Computed values

At the r²SCAN level, Mn2 O6 Ra1 Y1 [Pmc21] shows a volume of the unit cell (20 atoms) of 236.4 Å³ and a volume per atom of 11.82 Å³. According to GGA-PBEsol, Cu1 In2 [I4/mmm] has a volume of the unit cell (6 atoms) of 117.6 Å³. At the r2SCAN+U level, Cu5 Fe1 O8 [F-43m] shows a volume of the unit cell (56 atoms) of 564.5 Å³ and a volume per atom of 10.08 Å³. At the DFT-LDA level, C15 LuIr2 shows a volume of the unit cell (24 atoms) of 400.8 Å³ and a volume per atom of 16.70 Å³. According to SevenNet-0 (machine-learned potential), La1 O4 Y1 Zn1 [I4mm] has a volume of the unit cell of 188.7 Å³ and a number of atoms in the cell of 14. According to r²SCAN, F5 Tl3 Zn1 [P-43m] has a volume of the unit cell (Z = 1) of 188.9 Å³. According to GGA-PBEsol, Mg1 O1 has a volume of the unit cell (Z = 4) of 76.87 Å³ and a volume per atom of 9.608 Å³. According to r²SCAN, cubic NiAs2 has a volume of the unit cell (Z = 4) of 190.1 Å³. At the GGA-PBEsol level, Ag6 Cd1 Zn1 [Fm-3m] shows a volume of the unit cell of 533.1 Å³ and a number of formula units Z of 4. At the r2SCAN+D3(BJ) level, Nb1 S2 Ta1 Te2 [P3m1] shows a volume of the unit cell (12 atoms) of 277.0 Å³ and a volume per atom of 23.09 Å³. According to r²SCAN, Ge1 Te1 Zr1 [I4/mmm] has a volume of the unit cell of 525.6 Å³ and a number of atoms in the cell of 24. At the r2SCAN+U+rVV10 level, Cu1 Li1 O2 [P21/m] shows a volume of the unit cell of 368.0 Å³ and a number of formula units Z of 10. At the rev-vdW-DF2 level, Ag4 Ba1 Sb2 [R-3m] shows a volume of the unit cell (hexagonal axes, 21 atoms) of 511.3 Å³. At the r2SCAN+SOC level, InAl4P2As3 [I-4m2] shows a volume of the unit cell of 457.8 Å³ and a number of formula units Z of 2. According to r2SCAN+U, alpha-CoSO4 has a volume of the unit cell of 268.1 Å³, a number of formula units Z of 4 and a volume per atom of 11.17 Å³. According to r²SCAN, Ir3 Re1 U2 [P63/mmc] has a volume of the unit cell (12 atoms) of 215.4 Å³. According to r2SCAN+SOC, Ag3 Ba1 Mg2 [P6/mmm] has a volume of the unit cell of 143.8 Å³ and a number of atoms in the cell of 6. According to r2SCAN+U+rVV10, Cu2V4O11 [C2/m] has a volume of the unit cell of 416.8 Å³ and a number of formula units Z of 2. According to r2SCAN+SOC, Al1 In1 La1 Sn1 [Pmmm] has a volume of the unit cell of 102.4 Å³ and a number of atoms in the cell of 4. At the GGA-PBEsol level, Ni1 Pt2 Ru1 [P4/mmm] shows a volume of the unit cell of 54.09 Å³ and a number of formula units Z of 1. According to r²SCAN, Ca7Ce8Re8CuH48 [R3m] has a volume of the unit cell (hexagonal axes) of 2350 Å³ and a number of atoms in the cell of 216. According to GGA-PBE, Co6 Mo1 Ti1 [P-6m2] has a volume of the unit cell of 91.40 Å³ and a number of formula units Z of 1. According to r2SCAN+rVV10, As1 K3 La2 S2 [R-3m] has a volume of the unit cell (hexagonal axes, Z = 3) of 924.7 Å³. At the GGA-PBEsol level, Cu1 Ga3 La1 [I4mm] shows a volume of the unit cell (10 atoms) of 185.5 Å³.